Task: estimate the DFT (r2SCAN) result for L10 FeNi (P4/mmm, #123).
Answer: magnetic moment 3.5 μB per formula unit

Q: What does PBE+U give for Gd2Y6Rh5C12 (C2/m)?
A: The net moment per formula unit is 0.00 μB.

Q: What does DFT (r2SCAN) give for orthorhombic LuMnSi (Pnma, #62)?
A: The total magnetic moment is 0.00 μB/formula unit.

Q: What does DFT (PBE) give for beta-Cu2P2O7 (C2/m) (remark: other calculations of this phase find no net moment)?
A: The total spin moment per formula unit is 1.92 μB.

Q: What does DFT (PBEsol) give for hexagonal Hf2MnO3 (P-62c, #190) (remark: another spin order may be lower)?
A: The magnetic moment per formula unit is 3.21 μB.

Q: What does DFT (r2SCAN) give for MoSi2-type Zr2Pd (I4/mmm)?
A: The magnetic moment per formula unit is 0.00 μB.

Task: estimate the DFT (r2SCAN) result for rhombohedral zirconium monotelluride (R-3m, #166) (remark: the magnetic order is undecided).
Answer: total magnetic moment 0.27 μB/formula unit

Task: estimate the DFT (r2SCAN) result for monoclinic indium disilicate (C2/m, #12).
Answer: net moment 0.00 μB/formula unit

Task: estimate the DFT (PBEsol) result for cubic Sn2HfRuO6 (Fm-3m, #225) (remark: doubtful: the run may have ended in a false, metastable or unconverged electronic or spin state).
Answer: magnetic moment 0.00 μB per formula unit

Q: What does r2SCAN+rVV10 give for orthorhombic Ti3N2 (Immm, #71)?
A: The total magnetization per formula unit is 0.00 Bohr magnetons.

Task: estimate the DFT (r2SCAN) result for chalcopyrite LiGaTe2 (I-42d).
Answer: magnetic moment 0.00 μB/formula unit

Q: What does DFT (PBE) give for trigonal TiNbCSe (P-3m1, #164)?
A: The total magnetization per formula unit is 0.00 Bohr magnetons.

Q: What does DFT (r2SCAN) give for orthorhombic dicyanogen (Pbca, #61)?
A: The magnetic moment per formula unit is 0.00 μB.

Q: What does DFT (r2SCAN) give for monoclinic V4Pd4Ag3Au (C2, #5) (remark: doubtful; another spin order may be lower)?
A: The total spin moment is 3.04 μB per formula unit.

Task: estimate the DFT (PBEsol) result for hexagonal MnMoF6 (P6_3/mmc, #194) (remark: another spin order may be lower).
Answer: total spin moment 6.71 μB/formula unit

Task: estimate the revPBE result for CaSrRu2O6 (Imm2) (remark: another spin order may be lower).
Answer: total spin moment 3.71 μB per formula unit

Q: What does DFT (r2SCAN) give for triclinic Hg2CrO5 (P-1, #2)?
A: The total magnetic moment per formula unit is 0.00 μB.

Q: What does r2SCAN+rVV10 give for trigonal SrCa (P-3m1, #164)?
A: The magnetic moment is 0.2 μB/formula unit.

Task: estimate the r2SCAN+SOC result for LaCo2Ga2B (P4/mmm).
Answer: magnetic moment 1.76 μB per formula unit

Task: estimate the r2SCAN+rVV10 result for monoclinic SbS2 (C2/m, #12).
Answer: net magnetic moment 0.00 μB/formula unit

Task: estimate the DFT (PBEsol) result for orthorhombic Ti6Co5Ir (Immm, #71).
Answer: net magnetic moment 4.80 μB/formula unit

Q: What does r2SCANh give for monoclinic NaGdTiGeO6 (Pc, #7)?
A: The total spin moment is 7.0 μB/formula unit.

Q: What does DFT (r2SCAN) give for monoclinic yttrium oxyfluoride (C2/c, #15)?
A: The magnetic moment is 0.00 μB per formula unit.

Task: estimate the r2SCAN+rVV10 result for orthorhombic Mg2TaN3 (Cmc2_1, #36).
Answer: net moment per formula unit 0.00 μB

Task: estimate the DFT (r2SCAN) result for monoclinic Li2PuF8 (C2/m, #12).
Answer: magnetic moment 2.00 μB per formula unit

Q: What does DFT (r2SCAN) give for LaY2In (I-4m2)?
A: The net moment per formula unit is 1.70 μB.

Q: What does rev-vdW-DF2 give for monoclinic Y3C (C2/m, #12)?
A: The magnetic moment is 0.00 μB/formula unit.

Q: What does DFT (r2SCAN) give for Cu2CoAl2 (I4/mmm) (remark: other calculations of this phase find no net moment)?
A: The magnetic moment is 1.6 μB per formula unit.

Task: estimate the r2SCAN+rVV10 result for wurtz-stannite CCdTS.
Answer: total spin moment per formula unit 0.00 μB

Task: estimate the DFT (r2SCAN) result for NbCoRu (I4mm).
Answer: net moment per formula unit 1.87 μB

Q: What does DFT (PBE) give for tetragonal cesium tetrachloropalladate(II) (P4/mmm, #123)?
A: The net moment per formula unit is 0.00 μB.

Task: estimate the r2SCAN+U result for orthorhombic CaNi2O3(O2) (Pmmn, #59).
Answer: total spin moment per formula unit 0.00 μB